I-42d MgGeAs2(110) on P-4m2 AlInP2(100) [zincblende (110)] by r2SCAN+rVV10 with HSE06 band edges (remark: not checked against measurements) → E_v(film) - E_v(substrate) 0.36 eV, E_c(film) - E_c(substrate) -0.32 eV